Simulation summary

Ta2OsB2 (space group P4/mnc), (110) surface | r²SCAN | γ_surf: 3.25 J m⁻²
MoTe₂O₇ (space group P2₁/c, #14), (111̄) facet | r²SCAN | γ_surf: 0.42 J m⁻²
wurtzite zinc telluride, (101̄0) facet, terminated by ZnTe over ZnTe | r2SCAN+rVV10 | γ_surf: 0.40 J m⁻²; vs measured: ZnTe (F-43m): surface energy 0.56 J/m² ((110) face, fracture energy, fracture experiments)
Rb₄CaBr₆ (space group R3̄c, #167), (112̄0) facet, terminated by 2 Rb over 2 Br | r2SCAN+rVV10 | γ_surf: 0.21 J m⁻²
Mg₂Pb₂Se₃Te (space group P1, #1), (010) facet, film 10.4 angstroms in thickness | GGA-PBEsol (remark: doubtful: the cell's symmetry or starting geometry may have kept it from a lower structure) | γ_surf: 0.49 J m⁻²
InGaBi₂ (space group I4̄2d, #122), (110) facet, film 4.6 angstroms in thickness | GGA-PBEsol | γ_surf: 0.32 J m⁻²
LaAg₂ (space group Imma, #74), (011) facet, terminated by LaAg over Ag | r²SCAN | γ_surf: 0.84 J m⁻²
Si3C2Ge (space group Cm), (010) surface, 4.7 Å film | r²SCAN | γ_surf: 1.55 J m⁻²